DFT results

At the r²SCAN+rVV10 level, orthorhombic CuCdAlTe3 (No. 20) shows a volume of the conventional unit cell of 705.6 Å³, a number of formula units Z of 4 and a volume per atom of 29.40 Å³.

According to r²SCAN+SOC, orthorhombic WGeSi (No. 65) has a volume of the conventional unit cell (Z = 4) of 170.8 Å³ and a volume per atom of 14.23 Å³.

At the GGA-PBEsol level, monoclinic CuAgGa2O4 (No. 10) shows a volume of the conventional unit cell of 91.49 Å³, a number of formula units Z of 1 and a volume per atom of 11.44 Å³.

According to rVV10, monoclinic TeCl3 (No. 8) has a volume of the conventional unit cell of 470.7 Å³ and a number of formula units Z of 4.

At the MACE-MPA-0+D3(BJ) (machine-learned potential) level, monoclinic InGaO3 (No. 12) shows a volume of the conventional unit cell (Z = 4) of 252.0 Å³.

According to rVV10, AsSb2Se4 (R-3m) has a volume of the conventional unit cell (hexagonal axes) of 563.5 Å³ and a number of atoms in the cell of 21.

At the SevenNet-l3i5 (machine-learned potential) level, NaHF2 (R-3m) shows a volume of the conventional unit cell (hexagonal axes) of 148.3 Å³ and a number of atoms in the cell of 12.

At the r²SCAN+rVV10 level, anti-Ruddlesden-Popper Ca4Sb2O (No. 139) shows a volume of the conventional unit cell (14 atoms) of 353.2 Å³ and a volume per atom of 25.23 Å³.

At the PET-OMat-S+D3(BJ) (machine-learned potential) level, C4H12Br4FeAs (F-43m) shows a volume of the conventional unit cell of 1296 Å³, a number of formula units Z of 4 and a volume per atom of 14.73 Å³.

At the PET-OMat-S+D3(BJ) (machine-learned potential) level, Li3BrCl2 (Imm2) shows a volume of the conventional unit cell (12 atoms) of 251.4 Å³ and a volume per atom of 20.95 Å³.

According to GGA-PBE, orthorhombic Nd3B2N4 (No. 71) has a volume of the conventional unit cell (Z = 2) of 243.9 Å³ and a volume per atom of 13.55 Å³.

At the HSE06 hybrid DFT level, rhombohedral WRu3C4 (No. 160) shows a volume of the conventional unit cell (hexagonal axes) of 274.0 Å³ and a number of formula units Z of 3.

At the GGA-PBEsol level, U2N2S (P-3m1) shows a volume of the conventional unit cell of 77.28 Å³ and a number of atoms in the cell of 5.

According to SCAN+rVV10, Mo4GeC2P (P-6m2) has a volume of the conventional unit cell (Z = 1) of 102.7 Å³.

At the r²SCAN+rVV10 level, monoclinic Tl2PbTcBr8 (No. 10) shows a volume of the conventional unit cell of 412.4 Å³ and a number of atoms in the cell of 12.

According to SevenNet-0 (machine-learned potential), Mg2STe (I-42d) has a volume of the conventional unit cell (16 atoms) of 447.3 Å³.

According to r2SCAN meta-GGA, rhombohedral CdGa4Sb4Se (No. 160) has a volume of the conventional unit cell (hexagonal axes) of 865.8 Å³ and a number of atoms in the cell of 30.

At the r2SCAN meta-GGA level, tetragonal BaAuInGe2 (No. 107) shows a volume of the conventional unit cell (10 atoms) of 246.7 Å³.

At the GGA-PBEsol level, cubic Mn4Rh4Ir3RuSi4 (No. 215) shows a volume of the conventional unit cell of 207.6 Å³ and a number of formula units Z of 1.

According to rev-vdW-DF2, Nb2CSb MAX phase has a volume of the conventional unit cell of 127.8 Å³ and a number of atoms in the cell of 8.

At the r²SCAN+U level, LiCr2F6 (Pc) shows a volume of the conventional unit cell (18 atoms) of 203.2 Å³ and a volume per atom of 11.29 Å³.

At the GGA-PBEsol level, trigonal TaSi2C2Sn (No. 156) shows a volume of the conventional unit cell (6 atoms) of 84.91 Å³ and a volume per atom of 14.15 Å³.

At the r2SCAN meta-GGA level, KFe(CO3)2 (Pa-3) shows a volume of the conventional unit cell of 437.6 Å³ and a number of atoms in the cell of 40.

At the PET-MAD-S 1.6 (machine-learned potential) level, Mg3In3Si2 (Pm) shows a volume of the conventional unit cell of 178.6 Å³ and a number of formula units Z of 1.